Computed values

compound & symmetry & system & theory & remark & result \\
\hline
Ag3PO4 & Pmn21 & electrons & r2SCAN with spin–orbit coupling & The undoped crystal's own electrons and holes change the coefficient by 10 μV/K or more up to 10¹⁸ per cm³ at 600 K and up to 10¹⁹ at 900 K, and the second set's often at heavier doping and lower temperature too. Those values hang on the gap, and on giving electrons and holes the same relaxation time. r2SCAN usually makes a gap too narrow. HSE06 gives these bands a gap of 1.85 eV & thermoelectric power (TEP) at 900 K with doping of 1e+18 per cubic centimetre -329 μV/K; thermoelectric power (TEP) at 900 K with doping of 1e+19 per cubic centimetre -306 μV/K; thermoelectric power (TEP) at 900 K with doping of 1e+20 per cubic centimetre -150 μV/K \\
rhombohedral AlGa2Pd4Mg & No. 166 & - & r²SCAN & - & ε_2^inter(0.5 eV) 48; ε_2^inter(0.75 eV) 18; ε_2^inter(1 eV) 6.0; ε_2^inter(1.25 eV) 2.8; ε_2^inter(1.5 eV) 1.7; ε_2^inter(2 eV) 1.9 \\